DFT results

crystal	symmetry	method	result
Rb2ZnPd3F12	No. 12	r2SCAN	4p-projected electron count per Rb site in the occupied bands 6.0; rubidium 4p band centre (filled states only, Fermi level at zero) -10.00 eV; 3d-projected electron count per Zn site in the occupied bands 9.9; zinc 3d band centre (filled states only, Fermi level at zero) -4.71 eV; 4d-projected electron count per Pd site in the occupied bands 8.0; palladium 4d band centre (filled states only, Fermi level at zero) -3.01 eV
Rb4BeO3	P-1	r2SCAN	4p-projected electron count per Rb site in the occupied bands 5.9; centre of gravity of the occupied Rb 4p states with respect to the top of the valence band -10.92 eV; 2p-projected electron count per O site in the occupied bands 5.3; centre of gravity of the occupied O 2p states with respect to the top of the valence band -1.12 eV
RbNaSe3	No. 36	r²SCAN+rVV10	4p-projected electron count per Rb site in the occupied bands 6.0; centre of gravity of the occupied Rb 4p states with respect to the top of the valence band -10.88 eV; 4p-projected electron count per Se site in the occupied bands 4.5; centre of gravity of the occupied Se 4p states with respect to the top of the valence band -2.27 eV
Zr5BBi3	P63/mcm	r2SCAN	4d-projected electron count per Zr site in the occupied bands 3.2; zirconium 4d band centre (filled states only, Fermi level at zero) -2.31 eV; 2p-projected electron count per B site in the occupied bands 2.5; boron 2p band centre (filled states only, Fermi level at zero) -2.56 eV; 6s-projected electron count per Bi site in the occupied bands 1.6; bismuth 6s band centre (filled states only, Fermi level at zero) -12.08 eV
Mg3Cu2Zn7	R-3m	r2SCAN	3d-projected electron count per Cu site in the occupied bands 9.8; copper 3d band centre (filled states only, Fermi level at zero) -3.39 eV; 3d-projected electron count per Zn site in the occupied bands 10; zinc 3d band centre (filled states only, Fermi level at zero) -7.93 eV
MnNiZn	No. 44	r2SCAN	3d-projected electron count per Mn site in the occupied bands 5.7; manganese 3d band centre (filled states only, Fermi level at zero) -2.98 eV; 3d-projected electron count per Ni site in the occupied bands 8.9; nickel 3d band centre (filled states only, Fermi level at zero) -2.15 eV; 3d-projected electron count per Zn site in the occupied bands 10; zinc 3d band centre (filled states only, Fermi level at zero) -7.63 eV
Ba2RhIn2	No. 12	r2SCAN	5p-projected electron count per In site in the occupied bands 2.4; indium 5p band centre (filled states only, Fermi level at zero) -1.70 eV
NaV2O5	No. 59	r²SCAN+U	3d-projected electron count per V site in the occupied bands 3.0; centre of gravity of the occupied V 3d states with respect to the top of the valence band -4.48 eV; 2p-projected electron count per O site in the occupied bands 4.8; centre of gravity of the occupied O 2p states with respect to the top of the valence band -4.18 eV
Pr5Rh4Sn10	No. 127	r2SCAN	5d-projected electron count per Pr site in the occupied bands 2.2; praseodymium 5d band centre (filled states only, Fermi level at zero) -2.14 eV; 4d-projected electron count per Rh site in the occupied bands 8.5; rhodium 4d band centre (filled states only, Fermi level at zero) -2.44 eV; 5s-projected electron count per Sn site in the occupied bands 1.4; tin 5s band centre (filled states only, Fermi level at zero) -7.49 eV
Li2FeO3	C2	r²SCAN+U	3d-projected electron count per Fe site in the occupied bands 5.6; centre of gravity of the occupied Fe 3d states with respect to the top of the valence band -5.70 eV; 2p-projected electron count per O site in the occupied bands 5.1; centre of gravity of the occupied O 2p states with respect to the top of the valence band -2.73 eV
Cu2Ag3Zn7	No. 10	r2SCAN	3d-projected electron count per Cu site in the occupied bands 9.8; copper 3d band centre (filled states only, Fermi level at zero) -3.12 eV; 4d-projected electron count per Ag site in the occupied bands 9.9; silver 4d band centre (filled states only, Fermi level at zero) -5.38 eV; 3d-projected electron count per Zn site in the occupied bands 10; zinc 3d band centre (filled states only, Fermi level at zero) -7.79 eV
BiSF	No. 186	r2SCAN	6s-projected electron count per Bi site in the occupied bands 1.9; centre of gravity of the occupied Bi 6s states with respect to the top of the valence band -9.59 eV; 6p-projected electron count per Bi site in the occupied bands 1.5; centre of gravity of the occupied Bi 6p states with respect to the top of the valence band -3.54 eV; 3p-projected electron count per S site in the occupied bands 4.6; centre of gravity of the occupied S 3p states with respect to the top of the valence band -2.01 eV